1. Hg4SiS6 (Cc): DFT (r2SCAN) computed smallest same-k valence-to-conduction gap with SOC 0.72 eV
2. Ga2TeSe4 (I4/m): r²SCAN+rVV10 computed smallest same-k valence-to-conduction gap with SOC 2.06 eV
3. LaSbS3 (Pnma): DFT (r2SCAN) computed smallest same-k valence-to-conduction gap with SOC 1.30 eV
4. SnZrSe4 (Cmc2_1): r²SCAN+rVV10 computed smallest same-k valence-to-conduction gap with SOC 0.67 eV
5. alpha-lithium ditellurite: r²SCAN+rVV10 computed smallest same-k valence-to-conduction gap with SOC 3.53 eV
6. K2PbCl2F2 (I4/mmm): r²SCAN+rVV10 computed smallest same-k valence-to-conduction gap with SOC 2.81 eV
7. perovskite calcium hafnium sulfide: DFT (r2SCAN) computed smallest same-k valence-to-conduction gap with SOC 1.77 eV
8. Zn3TeO6 (C2/c): DFT (r2SCAN) computed smallest same-k valence-to-conduction gap with SOC 2.24 eV
9. InIBr2 (P-1): r²SCAN+rVV10 computed smallest same-k valence-to-conduction gap with SOC 2.33 eV
10. RhTlCs2F6 (Fm-3m): DFT (r2SCAN) computed smallest same-k valence-to-conduction gap with SOC 2.32 eV
11. SnIrSe (P21/c): DFT (r2SCAN) computed smallest same-k valence-to-conduction gap with SOC 0.81 eV
12. HgTl2I2F2 (C2/m): r²SCAN+rVV10 computed smallest same-k valence-to-conduction gap with SOC 2.22 eV